First-principles data

[hybrid DFT (HSE06)] B7P2Bi3Sb2 (R3m): conventional cell volume (hexagonal axes, 42 atoms) = 713.6 Å³
[PET-OMAD-S (machine-learned potential)] Sn5Ge4Si3 (P3m1): volume of the unit cell = 319.4 Å³, number of atoms in the cell = 12
[DFT (r2SCAN)] Mn6Zn2N (I4/mmm): cell volume = 242.8 Å³, number of atoms in the cell = 18, volume per atom = 13.49 Å³
[r2SCAN+rVV10] LiTlCd2Te4 (Pmn21): conventional cell volume (Z = 2) = 546.4 Å³
[DFT (r2SCAN)] Ti5Ir6Ga (Immm): cell volume V (Z = 2) = 352.1 Å³
[DFT (r2SCAN)] Ba3Pd3Cu (C2/m): volume of the unit cell = 786.0 Å³, number of atoms in the cell = 28
[DFT (r2SCAN)] Y6TeSe3S2 (C2/m): unit-cell volume (Z = 2) = 574.6 Å³
[DFT (PBEsol)] ScZrRu2 (Fm-3m): cell volume = 261.8 Å³, number of formula units Z = 4
[PET-OMat-S (machine-learned potential)] HfSiCSn (R3m): unit cell volume (hexagonal axes, Z = 3) = 226.3 Å³, volume per atom = 18.86 Å³
[DFT (r2SCAN)] hexagonal WSi2 (P6222): unit cell volume = 120.1 Å³, number of formula units Z = 3
[HSE03+SOC] TiNb3C2P2 (P3m1): conventional cell volume = 105.1 Å³, number of formula units Z = 1, volume per atom = 13.13 Å³
[DFT (PBEsol)] Cs2La2SSe3 (P3m1): volume of the unit cell = 271.2 Å³, number of atoms in the cell = 8
[SevenNet-0 (machine-learned potential)] MoRu3Co2 (P-6m2): unit cell volume = 80.32 Å³, number of formula units Z = 1
[DFT (PBEsol)] CdIn2S4 (Ama2): volume of the unit cell (28 atoms) = 704.3 Å³
[DFT (r2SCAN)] Zr4Ni4LiAg (P4/m): volume of the unit cell = 165.8 Å³, number of atoms in the cell = 10
[DFT (PBEsol)] rock-salt LiBr (Fm-3m): unit cell volume (Z = 4) = 158.3 Å³